MgScCo₂Ni₂ (Imm2, No. 44) by PET-OMat-S (machine-learned potential) -> polycrystalline transverse sound velocity 3.184 km/s, Debye characteristic temperature from elastic data 445.3 K
Hg₂Cd₃SeS₄ (I-4m2, No. 119), electrons in the conduction band by r2SCAN + spin-orbit coupling (remark: The undoped crystal's own electrons and holes change the coefficient by 10 μV/K or more up to 10¹⁸ per cm³ at 900 K, and the second set's often at heavier doping and lower temperature too. Those values hang on the gap, and on giving electrons and holes the same relaxation time. r2SCAN usually makes a gap too narrow) -> maximum PF/τ at 300 K 1.1 ×10¹⁰ W/(m K² s), maximum PF/τ at 600 K 3.0 ×10¹⁰ W/(m K² s), maximum PF/τ at 900 K 5.4 ×10¹⁰ W/(m K² s)
Pnma MoO₃(100)/F-43m DyNiSb(110) by r2SCAN+rVV10 -> work per unit area to separate the interface into two free surfaces 1.93 J m-2, minimum interfacial distance 2.00 angstrom, interface dipole potential 2.75 eV
MgAg₂GeS₄ (I-4, No. 82), Sn_Ge, 1 out of 5 by HSE06 -> calculated largest energy gap near the Fermi level 2.337 eV, calculated electronic gap between occupied and empty levels 2.337 eV
crystalline TaC on amorphous Al2O3 with 4.5 O/nm² between them by r2SCAN with HSE06 band edges (remark: a learned potential made the glass; doubtful) -> E_F − E_v at the interface 2.377 eV
Cu2Sb2Se5 (C2/m), sheet, 1 layer by r2SCAN+D3(BJ) -> cleaving energy 0.4 J m-2
Ta₂Zn₃Al₁₄Ge (R-3m, No. 166), wavelength: 633, thickness: 10 by PBEsol, for the best-conducting or the mean polarisation -> energy of the first plasmon for the polarisation of highest conductivity or averaged over polarisations 15.95 eV
Sr3AlN3 (P21/c) by r2SCAN -> hydrostatic pressure coefficient of the energy gap 69.9 meV/GPa, calculated bandgap volume deformation potential α_V -5.98 eV, calculated hydrostatic deformation potential of the lowest direct gap (dE/d ln V) -6.43 eV, inverse volume compressibility 85.4 GPa